Q: What does SCAN give for CrB-type YSi?
A: The volume of the conventional unit cell is 173.0 Å³, the number of formula units Z is 4 and the volume per atom is 21.62 Å³.

Task: estimate the r2SCAN+D3(BJ) result for trigonal HfBaP2O8 in P-3m1.
Answer: cell volume V 178.1 Å³ and number of atoms in the cell 12

Q: What does vdW-DF-cx give for rhombohedral Ge2Te3 in R-3m?
A: The unit cell volume (hexagonal axes) is 398.6 Å³, the number of atoms in the cell is 15 and the volume per atom is 26.57 Å³.

Q: What does DFT-r2SCAN give for orthorhombic ZnBeSe2 in Pmc21?
A: The cell volume V is 159.0 Å³, the number of formula units Z is 2 and the volume per atom is 19.87 Å³.

Q: What does DFT-r2SCAN give for tetragonal Rh2Zr3 in P4/mmm?
A: The volume of the unit cell is 186.9 Å³ and the number of atoms in the cell is 10.

Q: What does PET-OMat-S (machine-learned potential) give for Ti2ZrCN2 in P3m1?
A: The volume of the conventional unit cell is 64.31 Å³ and the number of atoms in the cell is 6.

Q: What does SCAN give for tetragonal Ba2SH2 in I4/mmm?
A: The volume of the unit cell (10 atoms) is 227.6 Å³.

Task: estimate the DFT-r2SCAN result for rhombohedral Pb3SiO8 in R-3.
Answer: volume of the unit cell (hexagonal axes, 36 atoms) 405.7 Å³

Task: estimate the DFT-r2SCAN result for monoclinic PuURbO6 in C2/m.
Answer: unit cell volume 691.2 Å³, number of formula units Z 4 and volume per atom 19.20 Å³

Q: What does DFT-PBEsol give for monoclinic CaTeO3 in P21/c?
A: The cell volume V is 300.4 Å³ and the number of formula units Z is 4.

Task: estimate the rVV10 result for monoclinic InSBr in C2/m.
Answer: volume of the unit cell (Z = 4) 348.5 Å³

Task: estimate the DFT-r2SCAN result for hexagonal Ga6Ni6Li in P6/mmm.
Answer: cell volume V 168.5 Å³, number of formula units Z 1 and volume per atom 12.96 Å³